Calculated properties

According to r2SCAN with HSE06 band edges, interstitial Li in Bi6SeO12 [R-3] (in equilibrium with the phases into which the crystal would decompose) (remark: further charges may be stable) has a ΔEf(q = +1) with the Fermi energy at the VBM of -0.15 eV.

At the r2SCAN with HSE06 band edges level, a vacant selenium site (Va_Se) in CdBeSe2 [Pna2_1, No. 33] (Wyckoff site 4a, (x, y, z) = (0.11, 0.15, 0.6), atomic chemical potentials minimizing the defect formation energy) shows a ΔEf(q = +2) with the Fermi energy at the VBM of -0.73 eV, a ΔEf(q = +1) with the Fermi energy at the VBM of 0.73 eV, a ΔEf(q = 0) with the Fermi energy at the VBM of 1.63 eV, a ΔEf(q = -1) with the Fermi energy at the VBM of 4.56 eV and a ΔEf(q = -2) with the Fermi energy at the VBM of 7.43 eV.

At the r2SCAN with HSE06 band edges level, La on Sr's site in SrHfSi3O9 [P-6c2] (in the growth that favours it most) shows a ΔEf(q = +1) with the Fermi energy at the VBM of -3.60 eV and a ΔEf(q = -1) with the Fermi energy at the VBM of 8.70 eV.

According to r2SCAN with HSE06 band edges, an oxygen self-interstitial (O_i) in Mg5CdO6 [C2/m, No. 12] (under the most favorable growth conditions for the defect) (remark: further charges may be stable) has a ΔEf(q = 0) with the Fermi energy at the VBM of 2.96 eV, a ΔEf(q = -1) with the Fermi energy at the VBM of 6.33 eV and a ΔEf(q = -2) with the Fermi energy at the VBM of 10.16 eV.

According to r2SCAN with HSE06 band edges, a substitutional vanadium impurity at the tin site in Zn2SnSiP4 [I-4, No. 82] (under the most favorable growth conditions for the defect) has a ΔEf(q = +1) with the Fermi energy at the VBM of 1.40 eV, a ΔEf(q = 0) with the Fermi energy at the VBM of 1.48 eV, a ΔEf(q = -1) with the Fermi energy at the VBM of 2.22 eV and a ΔEf(q = -2) with the Fermi energy at the VBM of 4.45 eV.

According to r2SCAN+rVV10 with HSE06 band edges, a vacant sulfur site (Va_S) in Ag2CdSnSeS3 [Cm, No. 8] (Wyckoff position 4b at (0.37, 0.26, 0.24), most favourable chemical potential limit for the defect) (remark: further charges may be stable) has a ΔEf(q = +2) with the Fermi energy at the VBM of 1.19 eV, a ΔEf(q = +1) with the Fermi energy at the VBM of 1.81 eV and a ΔEf(q = 0) with the Fermi energy at the VBM of 1.62 eV.

According to r2SCAN with HSE06 band edges, a substitutional barium impurity at the rubidium site (Ba_Rb) in RbZn(HSeO3)2Cl [P2/c, No. 13] (under the most favorable growth conditions for the defect) (remark: further charges may be stable) has a ΔEf(q = +1) with the Fermi energy at the VBM of -1.86 eV.

At the r2SCAN with HSE06 band edges level, As on S's site in LiAg2PS4 [I-42m] (in the growth that favours it most) shows a ΔEf(q = 0) with the Fermi energy at the VBM of 1.50 eV and a ΔEf(q = -1) with the Fermi energy at the VBM of 3.00 eV.

At the r2SCAN with HSE06 band edges level, Sr on Ag's site in AgTaS3 [Cmcm] (in the growth that favours it most) shows a ΔEf(q = +1) with the Fermi energy at the VBM of 1.12 eV and a ΔEf(q = 0) with the Fermi energy at the VBM of 1.48 eV.

According to r2SCAN+rVV10 with HSE06 band edges, F on S's site in K2ThSeS2 [C2/m] (in the growth that favours it most) (remark: further charges may be stable) has a ΔEf(q = +1) with the Fermi energy at the VBM of -2.11 eV and a ΔEf(q = 0) with the Fermi energy at the VBM of 1.04 eV.

According to r2SCAN with HSE06 band edges, a substitutional arsenic impurity at the silicon site (As_Si) in X1-lanthanum oxyorthosilicate (under the most favorable growth conditions for the defect) has a ΔEf(q = +1) with the Fermi energy at the VBM of -2.50 eV, a ΔEf(q = 0) with the Fermi energy at the VBM of 1.51 eV, a ΔEf(q = -1) with the Fermi energy at the VBM of 4.43 eV, a ΔEf(q = -2) with the Fermi energy at the VBM of 9.69 eV and a ΔEf(q = -3) with the Fermi energy at the VBM of 14.06 eV.

According to r2SCAN with HSE06 band edges, a vacant strontium site (Va_Sr) in SrY2Si3O10 [P-1, No. 2] (under the most favorable growth conditions for the defect) has a ΔEf(q = +2) with the Fermi energy at the VBM of 2.62 eV, a ΔEf(q = +1) with the Fermi energy at the VBM of 3.52 eV, a ΔEf(q = -1) with the Fermi energy at the VBM of 5.56 eV and a ΔEf(q = -2) with the Fermi energy at the VBM of 7.43 eV.